{"formula": "Cs2PaCl6", "sg": "Fm-3m, cubic", "xc": "r2SCAN+rVV10", "remark": "without LO-TO splitting", "highest zone-center phonon [cm⁻¹]": 309}
{"formula": "1L-WSe2/1L-MoSeS", "xc": "r2SCAN+rVV10 with HSE06 band edges", "electron barrier from the lower sheet into the upper [eV]": 0.799}
{"formula": "CsMnPuS3", "sg": "Cmcm", "xc": "r2SCAN+rVV10", "energy above hull [meV/atom]": 11, "cohesive energy [eV/atom]": 4.56, "density [g/cm³]": 5.21, "formation energy with spin-orbit coupling [eV/atom]": -1.680}
{"formula": "CaIn", "sg": "Pm-3m", "xc": "r2SCAN", "electrons per atom (filled shells, In 5s)": 1.6, "band centre from the Fermi level (filled shells, In 5s) [eV]": -5.30, "electrons per atom (filled shells, In 5p)": 2.7, "band centre from the Fermi level (filled shells, In 5p) [eV]": -1.57}